GaInPSb (space group C2/m); PET-OMat-S (machine-learned potential); conventional cell volume (8 atoms): 180.1 Å³